Computed values

α-MnS [Fm-3m, no. 225]; GGA-PBEsol (remark: other calculations of this phase find no net moment); net magnetic moment 4.09 μB/formula unit
Zn2Fe2Ge [P-3m1, no. 164]; r²SCAN (remark: another spin order may be lower); net magnetic moment per f.u. 4.69 μ_B
LaPtTl [P-62m]; r²SCAN; magnetic moment 0.00 μB/formula unit
Al8Fe4Zr [I4/mmm, no. 139]; r²SCAN; net magnetic moment per f.u. 6.36 μ_B
Zn17Cd18BaSe36 [I-4, no. 82]; HSEsol; net magnetic moment 0.00 μB/formula unit
NbPb2LiO5 [Pmm2, no. 25]; vdW-DF-cx; net magnetic moment 0.00 μB/formula unit
Co3Ba2P3 [Immm, no. 71]; r²SCAN (remark: another spin order may be lower); magnetic moment 3.64 μB per formula unit
Co2Ag2Ni [I4mm]; HSE (remark: another spin order may be lower); total magnetic moment 4.66 μB/formula unit